DFT results

Mn2RuIr9 (P4/mmm); DFT (r2SCAN); EFG tensor eigenvalue V_zz for Mn: -1.02 ×10²¹ V/m²; electric field gradient asymmetry η at the manganese nucleus: 0.00; magnitude of the Mn quadrupole coupling constant: 8.14 MHz; highest Mn NQR frequency: 2.44 MHz
HfIr2LaTa (I-4m2); DFT (r2SCAN); EFG tensor eigenvalue V_zz for La: 7.04 ×10²¹ V/m²; electric field gradient asymmetry η at the lanthanum nucleus: 0.00; magnitude of the La quadrupole coupling constant: 35.0 MHz; highest La NQR frequency: 7.51 MHz; electric field gradient asymmetry η at the hafnium nucleus: 0.00
F6SiV (R-3); r²SCAN+U; EFG tensor eigenvalue V_zz for V: -0.26 ×10²¹ V/m²; electric field gradient asymmetry η at the vanadium nucleus: 0.00; magnitude of the V quadrupole coupling constant: 0.323 MHz; highest V NQR frequency: 0.069 MHz; EFG tensor eigenvalue V_zz for Si: -0.121 ×10²¹ V/m²; electric field gradient asymmetry η at the silicon nucleus: 0.00
CuK2O6Pt2 (C2/m); r²SCAN+U; EFG tensor eigenvalue V_zz for K: -4.71 ×10²¹ V/m²; electric field gradient asymmetry η at the potassium nucleus: 0.11; magnitude of the K quadrupole coupling constant: 6.87 MHz; highest K NQR frequency: 3.44 MHz; EFG tensor eigenvalue V_zz for Cu: 23.3 ×10²¹ V/m²; electric field gradient asymmetry η at the copper nucleus: 0.20
BO6Y3 (Cmc21); DFT (r2SCAN); EFG tensor eigenvalue V_zz for B: -0.149 ×10²¹ V/m²; electric field gradient asymmetry η at the boron nucleus: 0.64; magnitude of the B quadrupole coupling constant: 0.146 MHz; highest B NQR frequency: 0.078 MHz
Fe4MgZr (F-43m); DFT (r2SCAN); EFG tensor eigenvalue V_zz for Mg: 0.00 ×10²¹ V/m²; EFG tensor eigenvalue V_zz for Zr: 0.00 ×10²¹ V/m²; EFG tensor eigenvalue V_zz for Fe: -7.18 ×10²¹ V/m²; electric field gradient asymmetry η at the iron nucleus: 0.00
As2Ba3O8 (R-3m); DFT (r2SCAN); EFG tensor eigenvalue V_zz for As: -1.61 ×10²¹ V/m²; electric field gradient asymmetry η at the arsenic nucleus: 0.00; magnitude of the As quadrupole coupling constant: 12.1 MHz; highest As NQR frequency: 6.07 MHz
(H3O)FeMo2O8·2H2O (P1); r²SCAN+U+rVV10; EFG tensor eigenvalue V_zz for Fe: 4.10 ×10²¹ V/m²; electric field gradient asymmetry η at the iron nucleus: 0.51
Mg2PdPt2Sc2Zn (P-4m2); DFT (r2SCAN); EFG tensor eigenvalue V_zz for Sc: 0.53 ×10²¹ V/m²; electric field gradient asymmetry η at the scandium nucleus: 0.83; magnitude of the Sc quadrupole coupling constant: 2.80 MHz; highest Sc NQR frequency: 0.556 MHz; EFG tensor eigenvalue V_zz for Mg: 0.23 ×10²¹ V/m²; electric field gradient asymmetry η at the magnesium nucleus: 0.27
BaGe2Ni3 (P63/mmc); DFT (r2SCAN); EFG tensor eigenvalue V_zz for Ba: -13.7 ×10²¹ V/m²; electric field gradient asymmetry η at the barium nucleus: 0.00; magnitude of the Ba quadrupole coupling constant: 78.4 MHz; highest Ba NQR frequency: 39.2 MHz
CaGa5Ir (P4/mmm); DFT (r2SCAN); EFG tensor eigenvalue V_zz for Ca: -0.31 ×10²¹ V/m²; electric field gradient asymmetry η at the calcium nucleus: 0.00; magnitude of the Ca quadrupole coupling constant: 0.311 MHz; highest Ca NQR frequency: 0.067 MHz
Sc2MgPt2 (Immm); DFT (r2SCAN); EFG tensor eigenvalue V_zz for Sc: -1.90 ×10²¹ V/m²; electric field gradient asymmetry η at the scandium nucleus: 0.45; magnitude of the Sc quadrupole coupling constant: 10.1 MHz; highest Sc NQR frequency: 2.12 MHz; EFG tensor eigenvalue V_zz for Mg: 3.71 ×10²¹ V/m²; electric field gradient asymmetry η at the magnesium nucleus: 0.50
Pd2GaAs (P21/c); DFT (r2SCAN); EFG tensor eigenvalue V_zz for Ga: -4.46 ×10²¹ V/m²; electric field gradient asymmetry η at the gallium nucleus: 0.70; magnitude of the Ga quadrupole coupling constant: 18.4 MHz; highest Ga NQR frequency: 9.95 MHz; EFG tensor eigenvalue V_zz for As: -7.42 ×10²¹ V/m²; electric field gradient asymmetry η at the arsenic nucleus: 0.12
Fe6RhPt (P4/mmm); DFT (r2SCAN); EFG tensor eigenvalue V_zz for Rh: 5.05 ×10²¹ V/m²; electric field gradient asymmetry η at the rhodium nucleus: 0.00
CrF6Rb2 (Fm-3m); r²SCAN+U; EFG tensor eigenvalue V_zz for Rb: 0.49 ×10²¹ V/m²; electric field gradient asymmetry η at the rubidium nucleus: 0.00; magnitude of the Rb quadrupole coupling constant: 1.58 MHz; highest Rb NQR frequency: 0.791 MHz; EFG tensor eigenvalue V_zz for Cr: 11.0 ×10²¹ V/m²; electric field gradient asymmetry η at the chromium nucleus: 0.00
Hf5MnRh4 (P4/mmm); DFT (r2SCAN); EFG tensor eigenvalue V_zz for Mn: 1.30 ×10²¹ V/m²; electric field gradient asymmetry η at the manganese nucleus: 0.00; magnitude of the Mn quadrupole coupling constant: 10.4 MHz; highest Mn NQR frequency: 3.11 MHz
Pd4Au4Bi (I4/mmm); DFT (r2SCAN); EFG tensor eigenvalue V_zz for Pd: -4.01 ×10²¹ V/m²; electric field gradient asymmetry η at the palladium nucleus: 0.06; magnitude of the Pd quadrupole coupling constant: 64.0 MHz; highest Pd NQR frequency: 19.2 MHz; EFG tensor eigenvalue V_zz for Bi: -22.8 ×10²¹ V/m²; electric field gradient asymmetry η at the bismuth nucleus: 0.00
NbNi2Ru (P4/mmm); DFT (r2SCAN); EFG tensor eigenvalue V_zz for Nb: 0.36 ×10²¹ V/m²; electric field gradient asymmetry η at the niobium nucleus: 0.00; magnitude of the Nb quadrupole coupling constant: 2.75 MHz; highest Nb NQR frequency: 0.459 MHz; EFG tensor eigenvalue V_zz for Ni: 2.43 ×10²¹ V/m²; electric field gradient asymmetry η at the nickel nucleus: 0.13
SiTe (C2); r²SCAN+rVV10; EFG tensor eigenvalue V_zz for Si: -3.68 ×10²¹ V/m²; electric field gradient asymmetry η at the silicon nucleus: 0.27; EFG tensor eigenvalue V_zz for Te: -57.7 ×10²¹ V/m²; electric field gradient asymmetry η at the tellurium nucleus: 0.05
TiTe5 (Cm); r²SCAN+rVV10; EFG tensor eigenvalue V_zz for Ti: -2.48 ×10²¹ V/m²; electric field gradient asymmetry η at the titanium nucleus: 0.47; magnitude of the Ti quadrupole coupling constant: 14.8 MHz; highest Ti NQR frequency: 3.10 MHz
AlGaNi6 (P4/mmm); DFT (r2SCAN); EFG tensor eigenvalue V_zz for Ga: 0.29 ×10²¹ V/m²; electric field gradient asymmetry η at the gallium nucleus: 0.00; magnitude of the Ga quadrupole coupling constant: 1.19 MHz; highest Ga NQR frequency: 0.597 MHz; EFG tensor eigenvalue V_zz for Al: -0.08 ×10²¹ V/m²; electric field gradient asymmetry η at the aluminum nucleus: 0.00
Al5HfRh2 (I4/mmm); DFT (r2SCAN); EFG tensor eigenvalue V_zz for Hf: -4.39 ×10²¹ V/m²; electric field gradient asymmetry η at the hafnium nucleus: 0.00; magnitude of the Hf quadrupole coupling constant: 358 MHz; highest Hf NQR frequency: 76.7 MHz; EFG tensor eigenvalue V_zz for Rh: 1.11 ×10²¹ V/m²; electric field gradient asymmetry η at the rhodium nucleus: 0.00
AgAuIn2O4 (P-6m2); DFT (r2SCAN); EFG tensor eigenvalue V_zz for Ag: -21.6 ×10²¹ V/m²; electric field gradient asymmetry η at the silver nucleus: 0.00; EFG tensor eigenvalue V_zz for In: 8.80 ×10²¹ V/m²; electric field gradient asymmetry η at the indium nucleus: 0.00; magnitude of the In quadrupole coupling constant: 164 MHz; highest In NQR frequency: 27.4 MHz
Cl9Hf2Rb (P2/c); r²SCAN+rVV10; EFG tensor eigenvalue V_zz for Rb: 0.91 ×10²¹ V/m²; electric field gradient asymmetry η at the rubidium nucleus: 0.23; magnitude of the Rb quadrupole coupling constant: 2.94 MHz; highest Rb NQR frequency: 1.48 MHz; EFG tensor eigenvalue V_zz for Hf: 4.03 ×10²¹ V/m²; electric field gradient asymmetry η at the hafnium nucleus: 0.70